First-principles data

We ran r²SCAN+U on MgCoTeO6 (P-31c) and found that its quadrupole coupling size (O) is 7.66 MHz and its highest NQR line (O) is 2.20 MHz.

We ran r²SCAN+U+rVV10 on KTiVCl6 (C2/c) and found that its electron density of states mass is 16 m_e, its effective density of conduction states at 300 K is 1.7e+21 per cm³, its distance to the next conduction band of its spin is 0.00 eV, its hole density of states mass is 25 m_e, its effective density of valence states at 300 K is 3e+21 per cm³ and its distance to the next valence band of its spin is 0.00 eV.

When a dilute Ge solute in rhombohedral bismuth is calculated with r²SCAN+rVV10 (remark: it replaces Bi), the heat of solution from its element is 0.62 eV, the heat of solution at saturation is 0.62 eV and the change of volume is -15.7 Å³ per solute atom.

When amorphous Si42Ge27Se26Te5 is calculated with r²SCAN+rVV10 (remark: a learned potential made the glass), the density is 3.93 g/cm³.

When the 119Sn Mössbauer spectrum of Au5Sn7 (C2/m) is calculated with DFT-r2SCAN, the mean isomer shift against CaSnO3 or SnO2 is 2.54 mm/s.

When the (10-12) YAuSn surface (P63mc) (top layer Sn, then Y2Au) is calculated with DFT-r2SCAN, the work function is 4.10 eV.

When CrF2 (P21/c) (at 300 K) is calculated with r²SCAN+U, the median speed (heat carriers along the worst direction) is 1.4 km/s and the median lifetime (heat carriers along the worst direction) is 3.5 ps.

When Cu3Ag (Cmcm) is calculated with DFT-r2SCAN, the reflectance (450 nm) is 56 %, the reflectance (550 nm) is 67 %, the reflectance (633 nm) is 76 % and the reflectance (650 nm) is 79 %.

We ran r²SCAN and r²SCAN+rVV10 on Al3AsSe3 (Cm) and found that its static dielectric constant is 8.7.

When Sr3Ag2Zn2As4 (P-3m1) is calculated with DFT-PBEsol, the volume is 23.4 Å³ per atom.

When Cs2AgU2S6 (C2/m) is calculated with r²SCAN+rVV10, the field gradient Vzz (Cs) is -13.8 ×10²¹ V/m², the field gradient's asymmetry (Cs) is 0.22, the quadrupole coupling size (Cs) is 1.15 MHz, the highest NQR line (Cs) is 0.245 MHz, the field gradient Vzz (Ag) is 2.83 ×10²¹ V/m² and the field gradient's asymmetry (Ag) is 0.19.

We ran r²SCAN+rVV10 on Na2CaZnBi2 (Pmc21) and found that its mean Bader charge (Na) is 0.80 e, its mean Bader charge (Ca) is 1.39 e, its mean Bader charge (Zn) is 0.08 e and its mean Bader charge (Bi) is -1.53 e.

We ran r²SCANh on wurtzite-derived zinc titanium nitride and found that its static dielectric constant is 14.2.

We ran r²SCAN with HSE06 band edges on La on Sr's site in SrCaO2 (I41/amd) (in the growth that favours it most) (remark: further charges may be stable) and found that its formation energy with Fermi level in mid gap is -1.56 eV.

We ran r²SCAN+rVV10 on K3NbBr2Cl6 (C2/m) and found that its band centre from the valence band top (filled shells, Cl 3p) is -2.87 eV.

We ran DFT-r2SCAN on CrAlSi (Fdd2) and found that its resistivity times mean free path along worst axis is 32.2 ×10⁻¹⁶ Ω m² and its spin polarisation of current is -100 %.

We ran DFT-HSE06 on the (110) half-Heusler TiPtSn surface (F-43m) (top layer TiPtSn, then TiPtSn, from the bulk band edges) and found that its surface ionization energy is 4.87 eV.

When Ti4RhPd (P4/mmm) is calculated with PET-OMat-S (machine-learned potential), the lowest optical phonon at the zone centre (negative if imaginary) is 97.56 cm⁻¹.

We ran PBEsol+SOC on Lu4Ir7Ge6 (Im-3m) and found that its plasma energy is 2.5 eV, its root mean square Fermi speed is 0.33 ×10⁶ m/s, its states of both spins at Fermi level is 0.37 per eV per atom, its electron phonon coupling lambda is 0.25, its transport electron phonon coupling is 0.28 and its phonon energy below which half of the transport coupling lies is 16 meV.

When tricadmium silicate (P4/nmm) is calculated with DFT-r2SCAN, the electron Frohlich coupling is 1.80, the electron polaron binding is 82 meV, the electron polaron mass is 0.39 m_e and the mean longitudinal polar phonon is 44 meV.

We ran DFT-r2SCAN on ScTiAu4 (P4/mmm) and found that its Neel temperature is 75 K, its mean field temperature is 118 K, its Curie Weiss temperature is 114 K and its magnon bandwidth is 146 meV.

When Ba3TiMo2O9 (C2) is calculated with DFT-r2SCAN, the Neel temperature is 359 K, the mean field temperature is 548 K, the Curie Weiss temperature is -397 K, the magnon bandwidth is 236 meV, the fastest magnon speed is 93 km/s and the slowest magnon speed is 48 km/s.

We ran DFT-r2SCAN on TiCoGa (P-62m) and found that its colour CIELAB (L*) is 80, its colour CIELAB (a*) is 0.00, its colour CIELAB (b*) is 0.00 and its colour CIELAB (C*) is 0.00.

We ran DFT-r2SCAN on NiAuGa (Cmcm) and found that its electrons per atom (filled shells, Ni 3d) is 8.9, its band centre from the Fermi level (filled shells, Ni 3d) is -1.94 eV, its electrons per atom (filled shells, Au 5d) is 9.7, its band centre from the Fermi level (filled shells, Au 5d) is -4.54 eV, its electrons per atom (filled shells, Ga 4s) is 1.2 and its band centre from the Fermi level (filled shells, Ga 4s) is -7.33 eV.